Computed values

r2SCAN gives AcNpO$_4$ [C2/c, #15] an effective density of states in the valence band at room temperature of 3.5e+20 per cm³, a spacing between the uppermost valence band and the next one of like spin of 0.30 eV and an energy separation between the spin-up and spin-down valence-band maxima of 1.53 eV.
r2SCAN+U+rVV10 gives Mn$_2$PdO$_6$ [P$\bar{3}$1m, #162] (temp. 300 K) a cubic anharmonic force as a percentage of the harmonic force at classical thermal displacements of 13, a percentage share of four-phonon interactions in the scattering of heat-conducting phonons of 4 and a coherence contribution to lattice thermal conductivity in percent of 0.00.
HSE06 gives Sr$_3$AsP$_2$ [P$\bar{6}$2m, #189] a calculated bandgap of 1.07 eV.
HSE06 predicts that Cs$_2$BaCdAs$_2$ [I4mm, #107] has a calculated bandgap of 0.95 eV.
HSE06 predicts that SrAu2GeSe2S2 [C2] has a calculated minimum direct energy gap of 1.59 eV, a calculated energy gap including spin-orbit interaction of 1.39 eV and a calculated smallest direct gap including spin–orbit coupling (SOC) of 1.54 eV.
SevenNet-0 (machine-learned potential) gives ZrGe$_5$O$_3$ [P31m, #157] (remark: doubtful: it relaxed to a cell whose proportions differ from the given one's by over 8%) a lowest optical-branch frequency at the BZ center (negative for an imaginary mode) of -72.94 cm^-1.
r2SCAN+U predicts that perovskite GdTiO$_3$ has a ΔE$_{hull}$ of 0.0 meV per atom and a crystal density of 7.09 g/cm^3.
r2SCAN predicts that Ba$_2$AgGa$_3$ [Fmmm, #69] has an ε″ (interband, 3 eV) of 7.9 and an ε″ (interband, 5 eV) of 5.7.
r2SCAN+U gives Cr2(PO4)I [P21/c] a per-axis rms displacement of Cr atoms from equilibrium at 0 K of 0.045 Å, a per-axis rms displacement of P atoms from equilibrium at 0 K of 0.039 Å, a per-axis rms displacement of O atoms from equilibrium at 0 K of 0.057 Å and a per-axis rms displacement of I atoms from equilibrium at 0 K of 0.043 Å.
PBEsol gives Ga$_3$Bi$_3$TeSe$_5$ [Cm, #8] a V/N of 25.8 Å3/atom.
HSE06 gives Sr$_2$B$_5$O$_9$(OH) [P2$_1$/c, #14] a calculated minimum direct energy gap of 6.62 eV and a calculated energy gap including spin-orbit interaction of 6.60 eV.
r2SCAN+rVV10 predicts that KEuPS$_4$ [Pnma, #62] has an average Bader charge of K of 0.85 e, an average Bader charge of Eu of 1.52 e, an average Bader charge of P of 1.58 e and an average Bader charge of S of -0.99 e.
r2SCAN+rVV10 predicts that R$\bar{3}$m B(10$\bar{1}$1) with a R$\bar{3}$m SnSb$_2$Te$_4$(0001) overlayer has a closest atomic contact across the interface of 2.25 Å and an interface dipole potential of -0.631 eV.
perturbation theory (r2SCAN) gives Lu$_3$Au$_3$Sb$_4$ [I$\bar{4}$3d, #220] an ε$_∞$ (AMSET input) of 23.7.
r2SCAN gives Bi$_2$CmO$_4$I [P4/mmm, #123] an abs(C$_Q$) for O of 4.34 MHz, a frequency of the uppermost O NQR line of 1.18 MHz, an EFG tensor eigenvalue V$_{zz}$ for I of 10.4 ×10²¹ V/m², a quadrupole asymmetry parameter for iodine of 0.00, an abs(C$_Q$) for I of 172 MHz and a frequency of the uppermost I NQR line of 51.7 MHz.
r2SCAN gives MgNiRhIn [F$\bar{4}$3m, #216] a d$_{NN}$(Mg–Ni) of 2.69 Å, a d$_{NN}$(Mg–Rh) of 2.69 Å and a d$_{NN}$(Ni–In) of 2.69 Å.
HSE06 gives Li$_2$MgY$_3$S$_6$ [C2/m, #12] (strained +1.5% in shear between [001] and [010]) a density of electronic states g(E) within roughly 0.4 eV on either side of the Fermi level of 0.207 states/eV per atom.
r2SCAN gives La$_3$CuN$_3$(1 0 0) surface [P4/mmm, #123] (terminated by half a plane of La$_2$N over LaCuN$_2$) an E$_{surf}$ of 1.09 J/m2.
r2SCAN+U predicts that Cs$_2$KTiF$_6$ [Immm, #71] has an EFG tensor eigenvalue V$_{zz}$ for Cs of -1.02 ×10²¹ V/m², a quadrupole asymmetry parameter for cesium of 0.40, an abs(C$_Q$) for Cs of 0.085 MHz, a frequency of the uppermost Cs NQR line of 0.018 MHz, an EFG tensor eigenvalue V$_{zz}$ for K of -0.21 ×10²¹ V/m² and a quadrupole asymmetry parameter for potassium of 0.38.
OFR2 predicts that Te substituting for Br in Cs2TaBrI5 [I4mm] (1 in 4) has a density of electronic states g(E) within roughly 0.4 eV on either side of the Fermi level of 0.679 states/eV per atom.
r2SCAN gives Ti$_2$Ni$_2$GaSb [I$\bar{4}$2d, #122] (temp. 600 K) a κ$_{lat}$ of 6.4 W/mK, an isotopically pure lattice thermal conductivity of 6.5 W/mK, a lattice thermal conductivity of a polycrystal with 100 nm grains of 4.4 W/mK, a thermal diffusivity due to phonons of 2.6 mm²/s, a C$_V$/V of 2.52 MJ/(m³ K) and a heat-capacity-weighted anharmonic phonon linewidth as a percentage of frequency of 1.1.
r2SCAN+rVV10 predicts that La3GaSe6 [Cmc21] has a formation enthalpy of -1.93 eV atom⁻¹.
PBEsol predicts that Ag$_3$TeS$_3$ [P2$_1$/m, #11] has a V/N of 22.0 Å3/atom.
r2SCAN and r2SCAN+rVV10 predicts that MoSbOF$_9$ [P2$_1$/c, #14] has an electronic dielectric constant of 2.24, an ionic permittivity of 2.32, an index of refraction of 1.50, a birefringence magnitude of 0.017, a reflectance R (hν < E$_g$) of 0.040 and an electronic contribution to the polarizability of 11.9 Å³ per formula unit.